Computed values

TaZn3 (space group Pm-3m) by DFT (r2SCAN) → reflectance (450 nm) 44 %, reflectance (550 nm) 38 %, reflectance (633 nm) 39 %, reflectance (650 nm) 41 %
BaPd₄Si₂Sr (space group P6̄m2, No. 187) by DFT (r2SCAN) → reflectance (450 nm) 42 %, reflectance (550 nm) 45 %, reflectance (633 nm) 64 %, reflectance (650 nm) 67 %
Ca₅In₃ (space group P6̄2m, No. 189) by DFT (r2SCAN) → reflectance (450 nm) 44 %, reflectance (550 nm) 49 %, reflectance (633 nm) 60 %, reflectance (650 nm) 60 %
Pd₂Te₆Ti (space group C2/m, No. 12) by r2SCAN+rVV10 → reflectance (450 nm) 54 %, reflectance (550 nm) 49 %, reflectance (633 nm) 52 %, reflectance (650 nm) 52 %
CSTi₃ (space group Cmcm, No. 63) by DFT (r2SCAN) → reflectance (450 nm) 45 %, reflectance (550 nm) 53 %, reflectance (633 nm) 55 %, reflectance (650 nm) 55 %
BGa₂LaRu₂ (space group P4/mmm, No. 123) by DFT (r2SCAN) → reflectance (450 nm) 41 %, reflectance (550 nm) 43 %, reflectance (633 nm) 47 %, reflectance (650 nm) 48 %
Mg₂PtZn (space group Cmcm, No. 63) by DFT (r2SCAN) → reflectance (450 nm) 63 %, reflectance (550 nm) 69 %, reflectance (633 nm) 66 %, reflectance (650 nm) 66 %
Bi₂LaRh (space group I4/mmm, No. 139) by r2SCAN+rVV10 → reflectance (450 nm) 46 %, reflectance (550 nm) 49 %, reflectance (633 nm) 53 %, reflectance (650 nm) 55 %
Al₄Pd₄Sr₃ (space group Immm, No. 71) by DFT (r2SCAN) → reflectance (450 nm) 48 %, reflectance (550 nm) 49 %, reflectance (633 nm) 59 %, reflectance (650 nm) 60 %
CuMg₃Rh₂ (space group Cmmm, No. 65) by DFT (r2SCAN) → reflectance (450 nm) 53 %, reflectance (550 nm) 61 %, reflectance (633 nm) 63 %, reflectance (650 nm) 64 %
Pt₅Rh₆V (space group Cmmm, No. 65) by DFT (r2SCAN) → reflectance (450 nm) 75 %, reflectance (550 nm) 78 %, reflectance (633 nm) 79 %, reflectance (650 nm) 79 %
La2Cu2Zn3 (space group C2/m) by DFT (r2SCAN) → reflectance (450 nm) 63 %, reflectance (550 nm) 66 %, reflectance (633 nm) 64 %, reflectance (650 nm) 65 %